Simulation summary

## tetragonal Au₂RhSc₃ (P4/mmm, No. 123)
r²SCAN results
energy above hull (E_hull): 20 meV atom⁻¹
cohesive energy per atom: 4.97 eV atom⁻¹
Fermi-level density of states: 0.59 per eV per atom
γ_band: 8.28 mJ/(mol K²)
ρ_calc: 9.49 g/cm³
formation energy with SOC: -0.934 eV atom⁻¹

## orthorhombic Ru₅NiSc₆ (Immm, No. 71)
r²SCAN results
energy above hull (E_hull): 0.0 meV atom⁻¹
cohesive energy per atom: 5.61 eV atom⁻¹
Fermi-level density of states: 0.54 per eV per atom
γ_band: 15.4 mJ/(mol K²)
ρ_calc: 7.14 g/cm³

## orthorhombic SnMnCuS₄ (Imma, No. 74)
r²SCAN results
energy above hull (E_hull): 3 meV atom⁻¹
cohesive energy per atom: 3.81 eV atom⁻¹
Fermi-level density of states: 0.29 per eV per atom
γ_band: 4.76 mJ/(mol K²)
ρ_calc: 4.50 g/cm³
formation energy with SOC: -0.638 eV atom⁻¹

## orthorhombic CuPdHf₄ (Cmmm, No. 65)
r²SCAN results
energy above hull (E_hull): 6 meV atom⁻¹
cohesive energy per atom: 5.90 eV atom⁻¹
Fermi-level density of states: 0.61 per eV per atom
γ_band: 8.64 mJ/(mol K²)
ρ_calc: 12.9 g/cm³
formation energy with SOC: -0.330 eV atom⁻¹

## LaYMg (Cmcm)
r²SCAN results
energy above hull (E_hull): 28 meV atom⁻¹
cohesive energy per atom: 3.31 eV atom⁻¹
Fermi-level density of states: 0.92 per eV per atom
γ_band: 6.48 mJ/(mol K²)
ρ_calc: 4.43 g/cm³

## ScRhP (P21/m)
r²SCAN results
energy above hull (E_hull): 8 meV atom⁻¹
cohesive energy per atom: 5.67 eV atom⁻¹
Fermi-level density of states: 0.54 per eV per atom
γ_band: 3.78 mJ/(mol K²)
ρ_calc: 6.55 g/cm³

## monoclinic U₂ThCe₃N₆ (C2/m, No. 12)
r²SCAN results
energy above hull (E_hull): 6 meV atom⁻¹
cohesive energy per atom: 6.45 eV atom⁻¹
Fermi-level density of states: 0.64 per eV per atom
γ_band: 18.0 mJ/(mol K²)
ρ_calc: 10.48 g/cm³
formation energy with SOC: -1.679 eV atom⁻¹

## tetragonal Pd₃ZrMg₂ (P4/mmm, No. 123)
r²SCAN results
energy above hull (E_hull): 21 meV atom⁻¹
cohesive energy per atom: 4.25 eV atom⁻¹
Fermi-level density of states: 0.45 per eV per atom
γ_band: 6.36 mJ/(mol K²)
ρ_calc: 7.67 g/cm³

## tetragonal Ga₃VTi₄ (I4/mcm, No. 140)
r²SCAN results
energy above hull (E_hull): 0.0 meV atom⁻¹
cohesive energy per atom: 4.48 eV atom⁻¹
Fermi-level density of states: 0.44 per eV per atom
γ_band: 8.32 mJ/(mol K²)
ρ_calc: 5.93 g/cm³

## tetragonal GaZnNi₆ (P4/mmm, No. 123)
r²SCAN results
energy above hull (E_hull): 13 meV atom⁻¹
cohesive energy per atom: 4.22 eV atom⁻¹
Fermi-level density of states: 0.60 per eV per atom
γ_band: 11.28 mJ/(mol K²)
ρ_calc: 9.15 g/cm³

## FeAu2 (I4/mmm)
r²SCAN results
energy above hull (E_hull): 51 meV atom⁻¹
cohesive energy per atom: 3.79 eV atom⁻¹
Fermi-level density of states: 0.57 per eV per atom
γ_band: 4.05 mJ/(mol K²)
ρ_calc: 15.59 g/cm³
formation energy with SOC: 0.035 eV atom⁻¹

## tetragonal Pd₇ScBa₂P₃ (I4̄m2, No. 119)
r²SCAN results
energy above hull (E_hull): 60 meV atom⁻¹
cohesive energy per atom: 4.50 eV atom⁻¹
Fermi-level density of states: 0.36 per eV per atom
γ_band: 11.0 mJ/(mol K²)
ρ_calc: 7.81 g/cm³

## Fe5Ni7 (C2/m)
r²SCAN results
energy above hull (E_hull): 60 meV atom⁻¹
cohesive energy per atom: 4.71 eV atom⁻¹
Fermi-level density of states: 0.65 per eV per atom
γ_band: 18.4 mJ/(mol K²)
ρ_calc: 8.59 g/cm³

## orthorhombic K₂RbTe₃ (Cmcm, No. 63)
r²SCAN+rVV10 results
energy above hull (E_hull): 77 meV atom⁻¹
cohesive energy per atom: 2.64 eV atom⁻¹
Fermi-level density of states: 0.28 per eV per atom
γ_band: 3.90 mJ/(mol K²)
ρ_calc: 3.50 g/cm³
formation energy with SOC: -0.939 eV atom⁻¹

## rhombohedral Zn₂Mg₄Ca (R3̄m, No. 166)
r²SCAN results
energy above hull (E_hull): 50 meV atom⁻¹
cohesive energy per atom: 1.79 eV atom⁻¹
Fermi-level density of states: 0.47 per eV per atom
γ_band: 7.77 mJ/(mol K²)
ρ_calc: 2.85 g/cm³

## VWSi4 (C2/m)
r²SCAN results
energy above hull (E_hull): 27 meV atom⁻¹
cohesive energy per atom: 5.58 eV atom⁻¹
Fermi-level density of states: 0.31 per eV per atom
γ_band: 4.38 mJ/(mol K²)
ρ_calc: 7.39 g/cm³
formation energy with SOC: -0.351 eV atom⁻¹

## tetragonal Ga₈Co₄Y (I4/mmm, No. 139)
r²SCAN results
energy above hull (E_hull): 43 meV atom⁻¹
cohesive energy per atom: 3.81 eV atom⁻¹
Fermi-level density of states: 0.46 per eV per atom
γ_band: 14.0 mJ/(mol K²)
ρ_calc: 7.94 g/cm³

## tetragonal AlZn₂Sc (P4/mmm, No. 123)
r²SCAN results
energy above hull (E_hull): 52 meV atom⁻¹
cohesive energy per atom: 2.99 eV atom⁻¹
Fermi-level density of states: 0.58 per eV per atom
γ_band: 5.48 mJ/(mol K²)
ρ_calc: 5.08 g/cm³

## cubic Ga₂Co₃CrV₂ (Pn3̄m, No. 224)
r²SCAN results
energy above hull (E_hull): 25 meV atom⁻¹
cohesive energy per atom: 4.34 eV atom⁻¹
Fermi-level density of states: 0.31 per eV per atom
γ_band: 5.84 mJ/(mol K²)
ρ_calc: 8.19 g/cm³

## La2Cu3AgGe4 (P-4m2)
r²SCAN results
energy above hull (E_hull): 48 meV atom⁻¹
cohesive energy per atom: 4.32 eV atom⁻¹
Fermi-level density of states: 0.32 per eV per atom
γ_band: 7.6 mJ/(mol K²)
ρ_calc: 7.64 g/cm³

## SrAu3Al2 (Pnma)
r²SCAN results
energy above hull (E_hull): 0.0 meV atom⁻¹
cohesive energy per atom: 3.91 eV atom⁻¹
Fermi-level density of states: 0.39 per eV per atom
γ_band: 5.52 mJ/(mol K²)
ρ_calc: 9.68 g/cm³
formation energy with SOC: -0.724 eV atom⁻¹

## monoclinic PtNiSi₂ (P2₁/m, No. 11)
r²SCAN results
energy above hull (E_hull): 0.0 meV atom⁻¹
cohesive energy per atom: 5.51 eV atom⁻¹
Fermi-level density of states: 0.34 per eV per atom
γ_band: 3.20 mJ/(mol K²)
ρ_calc: 9.51 g/cm³
formation energy with SOC: -0.580 eV atom⁻¹

## Mg2Au2Zn (Immm)
r²SCAN results
energy above hull (E_hull): 60 meV atom⁻¹
cohesive energy per atom: 2.78 eV atom⁻¹
Fermi-level density of states: 0.33 per eV per atom
γ_band: 3.95 mJ/(mol K²)
ρ_calc: 9.12 g/cm³
formation energy with SOC: -0.456 eV atom⁻¹

## hexagonal ZnVMg₁₄ (P6̄m2, No. 187)
r²SCAN results
energy above hull (E_hull): 56 meV atom⁻¹
cohesive energy per atom: 1.84 eV atom⁻¹
Fermi-level density of states: 0.33 per eV per atom
γ_band: 12.3 mJ/(mol K²)
ρ_calc: 2.22 g/cm³

## tetragonal In₁₆Fe₃Y₄ (P4/mmm, No. 123)
r²SCAN results
energy above hull (E_hull): 75 meV atom⁻¹
cohesive energy per atom: 3.29 eV atom⁻¹
Fermi-level density of states: 0.40 per eV per atom
γ_band: 21.8 mJ/(mol K²)
ρ_calc: 7.39 g/cm³

## trigonal InFe₈Nb₃ (P3m1, No. 156)
r²SCAN results
energy above hull (E_hull): 25 meV atom⁻¹
cohesive energy per atom: 4.93 eV atom⁻¹
Fermi-level density of states: 0.80 per eV per atom
γ_band: 22.6 mJ/(mol K²)
ρ_calc: 8.41 g/cm³

## tetragonal Ga₉Ru₅Sr₂ (I4/mmm, No. 139)
r²SCAN results
energy above hull (E_hull): 50 meV atom⁻¹
cohesive energy per atom: 4.18 eV atom⁻¹
Fermi-level density of states: 0.39 per eV per atom
γ_band: 14.7 mJ/(mol K²)
ρ_calc: 8.23 g/cm³

## trigonal Au₂CuK₃Cl₉ (P3̄m1, No. 164)
r²SCAN+rVV10 results
energy above hull (E_hull): 45 meV atom⁻¹
cohesive energy per atom: 3.01 eV atom⁻¹
Fermi-level density of states: 0.17 per eV per atom
γ_band: 6.1 mJ/(mol K²)
ρ_calc: 4.09 g/cm³
formation energy with SOC: -1.255 eV atom⁻¹

## hexagonal BiZn (P6₃/mmc, No. 194)
r²SCAN+rVV10 results
energy above hull (E_hull): 127 meV atom⁻¹
cohesive energy per atom: 1.99 eV atom⁻¹
Fermi-level density of states: 0.33 per eV per atom
γ_band: 1.56 mJ/(mol K²)
ρ_calc: 9.50 g/cm³
formation energy with SOC: 0.134 eV atom⁻¹

## La2NiPt3Si4 (P-4m2)
r²SCAN results
energy above hull (E_hull): 0.0 meV atom⁻¹
cohesive energy per atom: 5.92 eV atom⁻¹
Fermi-level density of states: 0.54 per eV per atom
γ_band: 12.6 mJ/(mol K²)
ρ_calc: 9.61 g/cm³
formation energy with SOC: -1.089 eV atom⁻¹

## rhombohedral Pt₃Ca₂Sr₂ (R3̄m, No. 166)
r²SCAN results
energy above hull (E_hull): 59 meV atom⁻¹
cohesive energy per atom: 4.38 eV atom⁻¹
Fermi-level density of states: 0.29 per eV per atom
γ_band: 4.83 mJ/(mol K²)
ρ_calc: 7.70 g/cm³
formation energy with SOC: -0.786 eV atom⁻¹

## monoclinic FeSc₂Y (P2₁/m, No. 11)
r²SCAN results
energy above hull (E_hull): 142 meV atom⁻¹
cohesive energy per atom: 4.13 eV atom⁻¹
Fermi-level density of states: 0.77 per eV per atom
γ_band: 7.24 mJ/(mol K²)
ρ_calc: 4.21 g/cm³